{"formula": "HgCd3S4", "sg": "P-43m", "case": "S vacancy, in the growth that favours it most", "xc": "r2SCAN+rVV10 with HSE06 band edges", "formation energy for E_F in the middle of the band gap [eV]": 1.69}
{"formula": "K3AlP2", "sg": "P-1", "case": "Al vacancy, site 2i at 0.35 0.22 0.57, in the growth that favours it most", "xc": "r2SCAN+rVV10 with HSE06 band edges", "remark": "further charges may be stable", "formation energy for E_F in the middle of the band gap [eV]": 1.26}
{"formula": "Ba2SrTeO6", "sg": "R-3", "case": "vacant Sr site, in the growth that favours it most", "xc": "r2SCAN with HSE06 band edges", "formation energy for E_F in the middle of the band gap [eV]": -0.23}
{"formula": "BeAs2", "sg": "C2/c", "case": "H interstitial, in the growth that favours it most", "xc": "r2SCAN with HSE06 band edges", "remark": "further charges may be stable", "formation energy for E_F in the middle of the band gap [eV]": 2.14}
{"formula": "Ba2Sr3As4", "sg": "P21/c", "case": "Sn atom occupying an As lattice site, site 4e at 0.0 0.11 0.61, in the growth that favours it most", "xc": "r2SCAN+rVV10 with HSE06 band edges", "formation energy for E_F in the middle of the band gap [eV]": 0.36}
{"formula": "Ag4P2S7", "sg": "C2/c", "case": "vacant S site, site 8f at 0.0 0.37 0.6, in the growth that favours it most", "xc": "r2SCAN with HSE06 band edges", "remark": "further charges may be stable", "formation energy for E_F in the middle of the band gap [eV]": 1.00}
{"formula": "antifluorite dipotassium hexachloroplatinate", "sg": "Fm-3m", "case": "Sr atom occupying a K lattice site, in equilibrium with the phases into which the crystal would decompose", "xc": "r2SCAN+rVV10 with HSE06 band edges", "remark": "further charges may be stable", "formation energy for E_F in the middle of the band gap [eV]": 0.11}
{"formula": "BaMg2P2", "sg": "P-3m1", "case": "vacant Mg site, in the growth that favours it most", "xc": "r2SCAN+rVV10 with HSE06 band edges", "formation energy for E_F in the middle of the band gap [eV]": 2.23}
{"formula": "Hf3TiO8", "sg": "P-1", "case": "interstitial H, in the growth that favours it most", "xc": "r2SCAN with HSE06 band edges", "formation energy for E_F in the middle of the band gap [eV]": 0.39}
{"formula": "divanadium pentoxide", "sg": "C2/m", "case": "Li interstitial, in equilibrium with the phases into which the crystal would decompose", "xc": "r2SCAN+rVV10 with HSE06 band edges", "remark": "further charges may be stable", "formation energy for E_F in the middle of the band gap [eV]": -0.32}
{"formula": "sphalerite-type cadmium(II) selenide", "case": "O atom occupying a Se lattice site, in the growth that favours it most", "xc": "r2SCAN+rVV10 with HSE06 band edges", "formation energy for E_F in the middle of the band gap [eV]": 0.84}
{"formula": "LiAg2PS4", "sg": "I-42m", "case": "interstitial Li, in the growth that favours it most", "xc": "r2SCAN with HSE06 band edges", "remark": "further charges may be stable", "formation energy for E_F in the middle of the band gap [eV]": 1.59}
{"formula": "K2LiAlH6", "sg": "R-3m", "case": "vacant K site, site 6c at 0 0 0.29, in equilibrium with the phases into which the crystal would decompose", "xc": "r2SCAN with HSE06 band edges", "remark": "further charges may be stable", "formation energy for E_F in the middle of the band gap [eV]": 2.04}
{"formula": "Ge(TeO3)2", "sg": "P21/c", "case": "interstitial Te, in the growth that favours it most", "xc": "r2SCAN with HSE06 band edges", "remark": "further charges may be stable", "formation energy for E_F in the middle of the band gap [eV]": 2.76}
{"formula": "elpasolite Cs2NaErCl6", "case": "Ho atom occupying a Na lattice site, in the growth that favours it most", "xc": "r2SCAN+rVV10 with HSE06 band edges", "formation energy for E_F in the middle of the band gap [eV]": -1.95}
{"formula": "platinum triiodide", "sg": "C2/c", "case": "O atom occupying an I lattice site, site 8f at 0.14 0.1 0.12, in equilibrium with the phases into which the crystal would decompose", "xc": "r2SCAN+rVV10 with HSE06 band edges", "formation energy for E_F in the middle of the band gap [eV]": 1.81}